We ran HSE06 hybrid DFT on CdFeO$_3$ (R-3) and found that its total spin moment is 0.00 μB/formula unit.
When Mn$_6$Zn$_2$CN (P4/mmm) is calculated with DFT (PBEsol), the total spin moment is 9.59 μB/formula unit.
When Ti5Ge3 (P63/mcm) is calculated with r2SCAN+rVV10, the total spin moment is 0.00 μB/formula unit.
We ran r2SCAN meta-GGA on GdAuAl$_2$ (Cmcm) and found that its total spin moment is 0.00 μB/formula unit.
When YSeCl (Pmmn) is calculated with r2SCAN meta-GGA, the total spin moment is 0.00 μB/formula unit.
We ran r2SCAN+U on CdNi$_4$O$_8$ (R-3m) and found that its total spin moment is 0.00 μB/formula unit.
When RbScSe$_2$ (R-3m) is calculated with HSEsol, the total spin moment is 0.00 μB/formula unit.
We ran DFT (PBEsol) on AgMnSi (F-43m) (remark: another spin order may be lower) and found that its total spin moment is 3.99 μB/formula unit.